Computed values

CrO4W [Cmmm], at 600 K; r2SCAN+U; median v_g (heat carriers, lowest-κ direction) 2.6 km/s; median relaxation time of heat-carrying phonons along the lowest-κ direction 10 ps
Cr(BF4)2 [C2/c], at 300 K; r2SCAN+U; median v_g of heat-carrying phonons along the κ_max direction 1.8 km/s; median τ of heat-carrying phonons along the κ_max direction 1.7 ps
Pd(BF4)F [P4/n], at 300 K; r²SCAN; median group speed of heat-conducting phonon modes 2.7 km/s
CaZnSiO4·H2O [Cc], at 600 K; r²SCAN; median group speed of heat-conducting phonon modes 3.4 km/s
ordered W0.5Mo0.5Se2 [P-3m1], at 600 K; r2SCAN+rVV10; median v_g (heat carriers, lowest-κ direction) 1.5 km/s; median relaxation time of heat-carrying phonons along the lowest-κ direction 84 ps
GePtS4 [C2/m], at 600 K; r2SCAN+rVV10; median v_g (heat carriers, lowest-κ direction) 1.5 km/s; median relaxation time of heat-carrying phonons along the lowest-κ direction 49 ps
tetragonal Ba2Cu3O6Y [P4/mmm], at 600 K; r²SCAN; median v_g of heat-carrying phonons along the κ_max direction 2.0 km/s; median τ of heat-carrying phonons along the κ_max direction 1.9 ps
orthorhombic SiP [Cmc21], at 600 K; r2SCAN+rVV10; median v_g of heat-carrying phonons along the κ_max direction 3.4 km/s; median τ of heat-carrying phonons along the κ_max direction 16 ps
PtGeSe4 [C2/m], at 600 K; r2SCAN+rVV10; median v_g (heat carriers, lowest-κ direction) 1.2 km/s; median relaxation time of heat-carrying phonons along the lowest-κ direction 46 ps
K2Ni(CO3)2·4H2O [P21/c], at 300 K; r2SCAN+U+rVV10; median group speed of heat-conducting phonon modes 2.0 km/s
CuFNbO3 [P-1], at 300 K; r²SCAN; median v_g (heat carriers, lowest-κ direction) 1.5 km/s; median relaxation time of heat-carrying phonons along the lowest-κ direction 7.9 ps
B2Mg3O8Pd [C2/m], at 600 K; r²SCAN; median v_g of heat-carrying phonons along the κ_max direction 3.3 km/s; median τ of heat-carrying phonons along the κ_max direction 3.9 ps
SiSeS [Cmmm], at 300 K; r2SCAN+rVV10; median v_g (heat carriers, lowest-κ direction) 1.1 km/s; median relaxation time of heat-carrying phonons along the lowest-κ direction 9.2 ps
C2LaLiO6 [C2/c], at 600 K; r²SCAN; median group speed of heat-conducting phonon modes 2.9 km/s
ordered MoSe0.5S1.5 [P-6m2], at 300 K; r2SCAN+rVV10; median v_g of heat-carrying phonons along the κ_max direction 3.0 km/s; median τ of heat-carrying phonons along the κ_max direction 34 ps
CsCuS [Cmcm], at 300 K; r2SCAN+rVV10; median v_g of heat-carrying phonons along the κ_max direction 1.5 km/s; median τ of heat-carrying phonons along the κ_max direction 2.9 ps
Ag2BaF2Se2Sr [P4mm], at 300 K; r²SCAN; median v_g of heat-carrying phonons along the κ_max direction 1.3 km/s; median τ of heat-carrying phonons along the κ_max direction 1.8 ps
AgO6PtTe [C2/c], at 300 K; r²SCAN; median v_g (heat carriers, lowest-κ direction) 1.2 km/s; median relaxation time of heat-carrying phonons along the lowest-κ direction 20 ps
GeI2La2 [P-3m1], at 300 K; r2SCAN+rVV10; median v_g (heat carriers, lowest-κ direction) 0.96 km/s; median relaxation time of heat-carrying phonons along the lowest-κ direction 66 ps
HP-KB3O5 [C2/c], at 300 K; r²SCAN; median v_g (heat carriers, lowest-κ direction) 1.4 km/s; median relaxation time of heat-carrying phonons along the lowest-κ direction 1.5 ps
ClO3SrV [Pnma], at 300 K; r²SCAN; median v_g (heat carriers, lowest-κ direction) 1.9 km/s; median relaxation time of heat-carrying phonons along the lowest-κ direction 3.6 ps
CuFO3Ta [P-1], at 600 K; r²SCAN; median v_g (heat carriers, lowest-κ direction) 1.3 km/s; median relaxation time of heat-carrying phonons along the lowest-κ direction 3.9 ps
Bi2CaS4 [Pnma], at 300 K; r2SCAN+rVV10; median v_g (heat carriers, lowest-κ direction) 1.3 km/s; median relaxation time of heat-carrying phonons along the lowest-κ direction 22 ps
O8RbS2V [R-3], at 600 K; r2SCAN+U; median v_g (heat carriers, lowest-κ direction) 1.8 km/s; median relaxation time of heat-carrying phonons along the lowest-κ direction 2.1 ps
Al2EuS4 [Cccm], at 300 K; r²SCAN; median v_g (heat carriers, lowest-κ direction) 1.8 km/s; median relaxation time of heat-carrying phonons along the lowest-κ direction 15 ps
MoBr3 [P63/mcm], at 600 K; r2SCAN+U+rVV10; median v_g (heat carriers, lowest-κ direction) 0.92 km/s; median relaxation time of heat-carrying phonons along the lowest-κ direction 5.1 ps
In2Se2Te [C2/m], at 300 K; r2SCAN+rVV10; median v_g (heat carriers, lowest-κ direction) 0.86 km/s; median relaxation time of heat-carrying phonons along the lowest-κ direction 20 ps
O6SrV2 [Pnma], at 300 K; r²SCAN; median v_g of heat-carrying phonons along the κ_max direction 2.3 km/s; median τ of heat-carrying phonons along the κ_max direction 3.1 ps
I-Cu2MoS4, at 600 K; r2SCAN+rVV10; median v_g of heat-carrying phonons along the κ_max direction 2.1 km/s; median τ of heat-carrying phonons along the κ_max direction 6.1 ps
As2Cs2O6Sn [P-3m1], at 600 K; r²SCAN; median v_g (heat carriers, lowest-κ direction) 1.1 km/s; median relaxation time of heat-carrying phonons along the lowest-κ direction 2.4 ps
ordered Hf0.5Zr0.5S2 [C2/m], at 300 K; r2SCAN+rVV10; median v_g of heat-carrying phonons along the κ_max direction 3.0 km/s; median τ of heat-carrying phonons along the κ_max direction 19 ps
BaGe2O5 [Cmce], at 600 K; r²SCAN; median v_g of heat-carrying phonons along the κ_max direction 2.2 km/s; median τ of heat-carrying phonons along the κ_max direction 2.9 ps